| formula | symmetry | system | theory | result |
|---|---|---|---|---|
| La₂YAlTe₆ | Cmc2₁ | temperature: 900, bands: hse06, carriers: holes, doping: 19 | AMSET without the carriers' screening of phonons (r²SCAN's bands fitted to HSE06's, with spin-orbit coupling) | S (AMSET, p = 10¹⁹ cm⁻³, T = 900 K) 462 uV/K; maximum p-type power factor at 900 K from AMSET 5.1 μW/(cm K²); peak thermoelectric power factor (PF) for holes along the most favorable axis calculated with AMSET at 900 K 7.3 μW/(cm K²); p-type power factor anisotropy at 900 K (AMSET, best-axis peak over worst-axis value at the same doping) 2.6; p-type zT_max at 900 K for an assumed κ_lat 0.41 |
| Sn₂As₃P | Pbam | - | AMSET without the carriers' screening of phonons (r²SCAN's bands fitted to HSE06's, with spin-orbit coupling) | S (AMSET, p = 10¹⁹ cm⁻³, T = 900 K) 493 uV/K; hole POP scattering rate at 900 K (undoped crystal) 38.6 per ps |